First-principles data

Within DFT-r2SCAN, europium(II) thiocyanate (C2/c) is found to have a highest phonon frequency ω$_{max}$ of 2108 cm⁻¹, a highest LO phonon frequency at Γ of 2108 cm⁻¹, a mean phonon frequency of 449 cm⁻¹, a Debye temperature θ$_D$ from the average phonon frequency of 862 K, a widest phononic band gap of 1251 cm⁻¹ and an energy of zero-point lattice vibrations of 83.5 meV atom⁻¹.

F$_4$RbV (#65) was studied in r²SCAN+U, where its maximum spin moment within an atomic sphere equals 1.50 μB.

BrIrS (#59) was studied in r²SCAN+rVV10, where its distance to the convex hull equals 25 meV atom⁻¹, its atomisation energy per atom equals 4.49 eV per atom, its calculated density equals 7.67 g/cc and its formation enthalpy with spin-orbit coupling equals -0.431 eV per atom.

Within DFT-r2SCAN, the (10$\bar{1}$1) C$_2$TiW surface (#194) is found to have a workfunction of 4.2 eV.

Co$_2$InTi (#123) was studied in DFT-r2SCAN, where its electronic density of states at the Fermi level N(E$_F$) equals 0.49 per eV per atom.

C3H7N2NaO5 (P212121) was studied in r²SCAN+rVV10, where its n(H 1s) per atom summed over filled states equals 0.6 and its mean energy of the filled hydrogen 1s states measured from the valence band edge equals -5.59 eV.

Cu$_2$GaInO$_4$ (#164) (calculated at 300 K) was studied in DFT-r2SCAN, where its wavenumber below which vibrational modes carry 50% of the heat current equals 62 cm⁻¹ and its wavenumber below which vibrational modes carry 90% of the heat current equals 178 cm⁻¹.

Within r²SCAN+rVV10, Bi$_6$RhSr$_{12}$ (#148) is found to have a total spin magnetic moment with spin-orbit coupling of 0.84 μB per formula unit.

Pnma LaInO3(100) on P21/c XeF4(10-2) was studied in r²SCAN+rVV10, where its work of interfacial separation equals 1.65 J m⁻², its shortest distance across the interface equals 1.97 Å and its interfacial dipole equals -1.82 eV.

Fd-3m La2Zr2O7(110) on P-43m Cu3TaS4(110) was studied in r²SCAN+rVV10, where its work of interfacial separation equals 0.78 J m⁻², its shortest distance across the interface equals 1.88 Å and its interfacial dipole equals -0.81 eV.

Sn3PSe2 (I4/mmm) was studied in r²SCAN+rVV10, where its Bader partial charge averaged over Sn sites equals 0.90 e, its Bader partial charge averaged over P sites equals -0.95 e and its Bader partial charge averaged over Se sites equals -0.88 e.

Cl$_8$H$_2$PtTl (#12) was studied in r²SCAN+rVV10, where its electron mass parallel to the c-axis equals 3.8 m_e and its conduction-band effective mass along b equals 30 m_e.